HSE06 predicts that HgZnTe2 (space group I-42d) (at 4.5 GPa) has a volume of 29.4 Å³/atom.

r2SCAN+rVV10 predicts that C10H8Cl2N2O3S2Sb2 (space group P-1) has an electrons per atom (filled shells, N 2p) of 2.7, a band centre from the valence band top (filled shells, N 2p) of -7.42 eV, an electrons per atom (filled shells, H 1s) of 0.7, a band centre from the valence band top (filled shells, H 1s) of -6.10 eV, an electrons per atom (filled shells, Sb 5s) of 1.7 and a band centre from the valence band top (filled shells, Sb 5s) of -6.66 eV.

r2SCAN predicts that trigonal AlSiCN (space group P3m1, #156) has an energy of formation of -0.93 eV/atom.

r2SCAN predicts that monoclinic AgIn (space group C2/m, #12) has a unscreened plasma energy of free electrons of 7.67 eV, a least unscreened plasma energy over polarisations of 7.39 eV, a lowest plasmon of 10.16 eV, a plasmonic quality −ε1/ε2 at 633 nm of 1.1, a sunlight absorbed by an opaque piece of 21 % and a daylight through a 10 nm film of 18 %.